We ran r2SCAN on largely disordered RuSr on amorphous Al2O3 with 7 O/nm² between them (remark: a learned potential made the glass) and found that its vacuum work function of the separated metal slab is 2.728 eV.
We ran r2SCAN on TaTi in contact with amorphous HfSiO$_{4}$ (remark: a learned potential made the glass) and found that its vacuum work function of the separated metal slab is 3.495 eV and its unrelaxed W$_{sep}$ is 2.489 J/m^2.
We ran r2SCAN on BiSb in contact with amorphous HfO$_{2}$ (remark: a learned potential made the glass) and found that its vacuum work function of the separated metal slab is 4.172 eV and its unrelaxed W$_{sep}$ is 0.246 J/m^2.
When AlNb in contact with amorphous HfO$_{2}$ is calculated with r2SCAN (remark: a learned potential made the glass), the vacuum work function of the separated metal slab is 4.11 eV and the unrelaxed W$_{sep}$ is 2.17 J/m^2.
When Mn3Ti on amorphous HfSiO4 is calculated with r2SCAN (remark: a learned potential made the glass), the vacuum work function of the separated metal slab is 3.573 eV and the unrelaxed W$_{sep}$ is 1.927 J/m^2.
We ran r2SCAN on crystalline V in contact with amorphous ZrO$_{2}$, with 7 O/nm² at the interface (remark: a learned potential made the glass) and found that its vacuum work function of the separated metal slab is 3.421 eV and its unrelaxed W$_{sep}$ is 1.914 J/m^2.
When largely disordered NbNi in contact with amorphous ZrO$_{2}$, with 4.5 O/nm² at the interface is calculated with r2SCAN (remark: a learned potential made the glass), the vacuum work function of the separated metal slab is 4.504 eV.
We ran r2SCAN on Al$_{3}$Sn in contact with amorphous HfSiO$_{4}$ (remark: a learned potential made the glass) and found that its vacuum work function of the separated metal slab is 4.225 eV and its unrelaxed W$_{sep}$ is 0.931 J/m^2.
We ran r2SCAN on BaNb in contact with amorphous Al$_{2}$O$_{3}$ (remark: a learned potential made the glass) and found that its vacuum work function of the separated metal slab is 2.282 eV and its unrelaxed W$_{sep}$ is 2.197 J/m^2.
When largely disordered Al$_{3}$Mg in contact with amorphous ZrO$_{2}$, with 7 O/nm² at the interface is calculated with r2SCAN (remark: a learned potential made the glass), the vacuum work function of the separated metal slab is 3.992 eV.
We ran r2SCAN on AgSi in contact with amorphous Al$_{2}$O$_{3}$ (remark: a learned potential made the glass) and found that its vacuum work function of the separated metal slab is 4.36 eV and its unrelaxed W$_{sep}$ is 0.993 J/m^2.
We ran r2SCAN on FeTi in contact with amorphous ZrO$_{2}$ (remark: a learned potential made the glass) and found that its vacuum work function of the separated metal slab is 3.54 eV and its unrelaxed W$_{sep}$ is 3.74 J/m^2.
When RuY in contact with amorphous HfSiO$_{4}$ is calculated with r2SCAN (remark: a learned potential made the glass), the vacuum work function of the separated metal slab is 2.772 eV and the unrelaxed W$_{sep}$ is 2.206 J/m^2.
When crystalline Ti3AlN4 on amorphous HfSiO4 with 2 O/nm² between them is calculated with r2SCAN (remark: a learned potential made the glass), the vacuum work function of the separated metal slab is 4.490 eV and the unrelaxed W$_{sep}$ is 2.390 J/m^2.
We ran r2SCAN on Au$_{3}$Mn in contact with amorphous HfO$_{2}$ (remark: a learned potential made the glass) and found that its vacuum work function of the separated metal slab is 4.80 eV and its unrelaxed W$_{sep}$ is 0.762 J/m^2.
When largely disordered Ca on amorphous Al2O3 with 4.5 O/nm² between them is calculated with r2SCAN (remark: a learned potential made the glass), the vacuum work function of the separated metal slab is 2.842 eV.
When In$_{3}$Au in contact with amorphous HfO$_{2}$ is calculated with r2SCAN (remark: a learned potential made the glass), the vacuum work function of the separated metal slab is 3.96 eV and the unrelaxed W$_{sep}$ is 0.572 J/m^2.
We ran r2SCAN on largely disordered V3Sr on amorphous Al2O3 with 7 O/nm² between them (remark: a learned potential made the glass) and found that its vacuum work function of the separated metal slab is 2.720 eV.
We ran r2SCAN on crystalline NbPd on amorphous ZrO2 (remark: a learned potential made the glass) and found that its vacuum work function of the separated metal slab is 4.114 eV and its unrelaxed W$_{sep}$ is 3.021 J/m^2.
When crystalline Ni$_{3}$W in contact with amorphous Al$_{2}$O$_{3}$, with 4.5 O/nm² at the interface is calculated with r2SCAN (remark: a learned potential made the glass), the vacuum work function of the separated metal slab is 5.578 eV and the unrelaxed W$_{sep}$ is 2.083 J/m^2.